Computed values

Task: estimate the MACE-MPA-0 (machine-learned potential) result for La2MnCoSi6 [Amm2].
Answer: volume of the conventional unit cell 346.3 Å³ and number of formula units Z 2

Task: estimate the GGA-PBEsol result for Cu2Ga2STe3 [C2, No. 5].
Answer: unit cell volume 390.8 Å³ and number of formula units Z 2